Calculated properties

| crystal | symmetry | case | method | result |
|---|---|---|---|---|
| BaSr2Ga4 | Immm | (011) surface, ending in Ba over Sr and, on the other side, ending in Sr over Ga | DFT (r2SCAN) | γ_avg 0.76 J m⁻²; average isotropic surface stress (positive = tensile) 0.2 N/m |
| Ho2NiSn6 | Cmmm, orthorhombic | (110)-oriented surface, Sn termination above Ni and, on the other side, Sn termination above Ho | DFT (r2SCAN) | γ_avg 0.88 J m⁻²; average isotropic surface stress (positive = tensile) 1.3 N/m |
| PrRh2Ge2 | I4/mmm, tetragonal | (001)-oriented surface, Ge termination above 2 Rh and, on the other side, Pr termination above Ge | DFT (r2SCAN) | γ_avg 1.23 J m⁻²; average isotropic surface stress (positive = tensile) 0.2 N/m |
| MgPtAu2O4 | P2/m, monoclinic | (001)-oriented surface, 2 O termination above MgPt and, on the other side, 2 Au termination above 2 O | DFT (r2SCAN) | γ_avg 1.49 J m⁻²; average isotropic surface stress (positive = tensile) 1.5 N/m |
| UCr2Al20 | Fd-3m | (110) surface, ending in CrAl over 2 Al and, on the other side, ending in 2 Al over 5 Al | DFT (r2SCAN) | γ_avg 1.25 J m⁻²; average isotropic surface stress (positive = tensile) 2.2 N/m |
| Sc2CrF8 | C2/m, monoclinic | (221)-oriented surface, F (out of CrF2) termination above 2 F, Sc (out of ScF) and ScF and, on the other side, F (out of ScF) termination above CrF (out of CrF2) and 2 F | r²SCAN+U | γ_avg 0.45 J m⁻²; average isotropic surface stress (positive = tensile) 0.5 N/m |
| HgBeSe2 | I-42d, tetragonal | (101)-oriented surface, half a layer of Hg termination above Se | DFT (r2SCAN) | γ_avg 0.50 J m⁻²; occupied surface-state energy relative to the VBM 0.55 eV; average isotropic surface stress (positive = tensile) -0.1 N/m |
| In2Se2S | I41md | (101) surface, ending in half a plane of In over S and, on the other side, ending in half a plane of In over 3 Se | r²SCAN+rVV10 | γ_avg 0.51 J m⁻²; average isotropic surface stress (positive = tensile) 0.3 N/m |